First-principles data

According to r²SCAN, orthorhombic I2Li5S3Sb (Pnnm) has an electron mass parallel to the c-axis of 0.39 mₑ, a conduction-band effective mass along a of 0.68 mₑ and an electron mass parallel to the b-axis of 1.5 mₑ. According to r2SCAN+rVV10, monoclinic CH4LiO3P (P21/c) has an electron mass parallel to the b-axis of 0.57 mₑ, an electron mass 19° off the [101] direction of 0.64 mₑ and an electron mass 19° off the [10−1] direction of 0.68 mₑ.